DFT results

## TaRhCo₄ (F4̄3m)
r2SCAN results
remark: doubtful
unit-cell volume: 295.4 Å³
number of atoms in the cell: 24

## NaAgNb₆O₁₆ (C2)
MACE-MPA-0+D3(BJ) (machine-learned potential) results
unit-cell volume: 606.8 Å³
number of atoms in the cell: 48

## Cd₃Be₅Se₄Te₄ (R3m)
r2SCAN results
unit-cell volume (hexagonal axes): 1161 Å³
number of formula units Z: 3

## LiTa₂CS₂ (P3̄m1)
r2SCAN results
unit-cell volume: 85.80 Å³
number of atoms in the cell: 6

## Na₂ZnGe₂S₆ (Cc)
LAK results
unit-cell volume: 1044 Å³
number of formula units Z: 4

## Sn₂GeSi₅ (Cmm2)
PBEsol results
unit-cell volume: 377.0 Å³
number of formula units Z: 2

## V₅F₁₂ (C2)
r2SCAN+U results
unit-cell volume: 409.7 Å³
number of atoms in the cell: 34

## dhcp lanthanum (P6₃/mmc)
HSE06+D3 results
unit-cell volume (4 atoms): 135.1 Å³

## Ag3In4 (R-3m)
PBEsol results
unit-cell volume (hexagonal axes): 440.4 Å³
number of formula units Z: 3

## ditantalum nitride (Ta₂N) (P3̄1m)
PBEsol results
unit-cell volume: 117.8 Å³
number of formula units Z: 3

## NbMoCSi (P3m1)
AM05 results
unit-cell volume (Z = 1): 51.73 Å³

## TbCuIn (P6̄2m)
r2SCAN results
unit-cell volume: 188.4 Å³
number of atoms in the cell: 9

## HfZr₂Au₂NiAl₃ (Amm2)
HSEsol results
unit-cell volume (Z = 2): 308.6 Å³

## ordered In₀.₅Ga₀.₅As (R3m)
PET-OMAD-S (machine-learned potential) results
unit-cell volume (hexagonal axes): 612.3 Å³
number of atoms in the cell: 24

## MgScRh (I4mm)
r2SCAN+rVV10 results
unit-cell volume: 109.4 Å³
number of formula units Z: 2

## Ag₂HfBr₆ (P3̄1m)
HSE06+D3 results
unit-cell volume: 272.0 Å³
number of formula units Z: 1
volume per atom: 30.22 Å³

## NbPt5Al (P4/mmm)
r2SCAN results
unit-cell volume (7 atoms): 111.0 Å³
volume per atom: 15.85 Å³

## MgPd₃Ga₂ (P3̄m1)
r2SCAN results
unit-cell volume (Z = 1): 88.86 Å³

## Mg₄NiRh (P2/m)
r2SCAN+rVV10 results
unit-cell volume: 99.45 Å³
number of atoms in the cell: 6

## BiSb₃Nb₄O₁₆ (P1)
N12 results
remark: doubtful: the cell isn't fully relaxed
unit-cell volume: 328.3 Å³
number of atoms in the cell: 24

## SrAg₂GeS₂Se₂ (C2)
PBEsol results
unit-cell volume: 371.2 Å³
number of formula units Z: 2

## AcCuSb2 (P4/nmm)
r2SCAN+rVV10 results
unit-cell volume (Z = 2): 212.6 Å³

## CrFe₂S₄ (Cm)
PBEsol results
unit-cell volume (Z = 2): 180.7 Å³

## cobalt antimonate (CoSb₂O₆) (P3̄1m)
r2SCAN results
unit-cell volume (Z = 1): 104.0 Å³